Br<sub>4</sub>Cl<sub>4</sub>LiMn<sub>2</sub>Na<sub>3</sub> (space group Pm, monoclinic) by PBEsol => volume of the conventional unit cell 348.9 Å³, number of atoms in the cell 14, volume per atom 24.92 Å³
BiClF2 (space group Cmcm) by r2SCAN+rVV10 => unit cell volume 271.4 Å³, number of formula units Z 4
ISeTi (space group P2<sub>1</sub>/c, monoclinic) by r2SCAN+rVV10 => unit cell volume 329.9 Å³, number of atoms in the cell 12
GaTiZn (space group P6<sub>3</sub>/mmc, hexagonal) by HSEsol => unit cell volume 88.35 Å³, number of atoms in the cell 6
Cu<sub>3</sub>NiPd<sub>4</sub> (space group P4/mmm, tetragonal) by SevenNet-0 (machine-learned potential) (remark: doubtful: it relaxed to a cell whose proportions differ from the given one's by over 8%) => unit cell volume (8 atoms) 109.0 Å³, volume per atom 13.62 Å³
O<sub>6</sub>RuSnSr<sub>2</sub> (space group I4/m, tetragonal) by LDA (remark: not the ground state) => unit cell volume (20 atoms) 247.7 Å³
Mg<sub>3</sub>Zn<sub>2</sub> (space group Immm, orthorhombic) by r²SCAN => cell volume (10 atoms) 190.8 Å³
AlAs<sub>2</sub>Ga (space group P-3m1, trigonal) by PBEsol => unit-cell volume 74.53 Å³, number of atoms in the cell 4
C15 Au<sub>2</sub>Bi by PET-OMat-S (machine-learned potential) => volume of the conventional unit cell 527.3 Å³, number of atoms in the cell 24
Nb<sub>3</sub>Si<sub>4</sub>Zr (space group Pmm2, orthorhombic) by LDA => unit cell volume 125.9 Å³, number of atoms in the cell 8, volume per atom 15.74 Å³
Fe<sub>7</sub>O<sub>12</sub>Si<sub>2</sub> (space group C2/c, monoclinic) by r²SCAN => cell volume 849.3 Å³, number of atoms in the cell 84
Ta3NbPd8 (space group Immm) by PET-OMAD-S (machine-learned potential) => cell volume V 372.2 Å³, number of formula units Z 2, volume per atom 15.51 Å³
GeSeTi (space group P4/nmm, tetragonal) by r²SCAN => unit cell volume 102.5 Å³, number of atoms in the cell 6, volume per atom 17.08 Å³
AsMg<sub>3</sub>Sb (space group C2/m, monoclinic) by r2SCAN+rVV10 => unit cell volume 557.6 Å³, number of atoms in the cell 20
Cs<sub>2</sub>F<sub>4</sub>I<sub>2</sub>Pd (space group C2/m, monoclinic) by PBE => unit cell volume 571.7 Å³, number of atoms in the cell 18
LiN (space group Immm) by r²SCAN => unit-cell volume 143.2 Å³, number of atoms in the cell 16, volume per atom 8.950 Å³
La<sub>3</sub>N<sub>4</sub>Y (space group Pm-3m, cubic) by PBE => volume of the conventional unit cell 142.0 Å³, number of formula units Z 1, volume per atom 17.76 Å³
GeSbScSe<sub>4</sub> (space group Cm, monoclinic) by rev-vdW-DF2 => cell volume V 347.8 Å³, number of formula units Z 2
Ba<sub>6</sub>NiPd (space group P-31c, trigonal) by r²SCAN => unit cell volume (Z = 2) 790.2 Å³, volume per atom 49.39 Å³
AlI<sub>2</sub>Pd<sub>2</sub> (space group R-3m, rhombohedral) by rev-vdW-DF2 => unit-cell volume (hexagonal axes, 15 atoms) 370.1 Å³
VO (vanadium monoxide) (space group P6<sub>3</sub>/mmc, hexagonal) by r2SCANh => volume of the unit cell (Z = 2) 39.20 Å³, volume per atom 9.800 Å³
Bi4Te3 (space group P-3m1) by r2SCAN+rVV10 => cell volume V (Z = 1) 254.7 Å³, volume per atom 36.38 Å³
KRh<sub>2</sub>Sb<sub>2</sub> (space group I4/mmm, tetragonal) by r2SCAN+rVV10 => cell volume (Z = 2) 245.5 Å³, volume per atom 24.55 Å³
FePd3PtNi3 (space group P-4m2) by EAM (force field) => cell volume (8 atoms) 104.0 Å³
Na2MnF5 (space group P21/c) by r2SCAN+U => unit cell volume 410.2 Å³, number of atoms in the cell 32
BaGa<sub>6</sub>Ir<sub>4</sub> (space group P-6m2, hexagonal) by r²SCAN => unit cell volume (11 atoms) 189.9 Å³
pyrochlore ruthenate Eu<sub>2</sub>O<sub>7</sub>Ru<sub>2</sub> by r²SCAN => unit cell volume 1089 Å³, number of formula units Z 8, volume per atom 12.38 Å³
CdPbSSe (space group P3m1, trigonal) by PBEsol => unit-cell volume (4 atoms) 110.0 Å³
C<sub>4</sub>In<sub>3</sub>Ta<sub>6</sub> (space group P-3m1, trigonal) by r²SCAN => cell volume V 390.5 Å³, number of formula units Z 2, volume per atom 15.02 Å³
Rb4Br3I (space group Cmmm) by LC-ωPBE => unit cell volume (16 atoms) 707.1 Å³
Cu<sub>16</sub>GeS<sub>32</sub>Sn<sub>7</sub>Zn<sub>8</sub> (space group Cm, monoclinic) by r2SCANh => unit cell volume (128 atoms) 2519 Å³
Mo<sub>2</sub>SbSn<sub>3</sub> (space group Fmm2, orthorhombic) by HISS => volume of the conventional unit cell (24 atoms) 483.0 Å³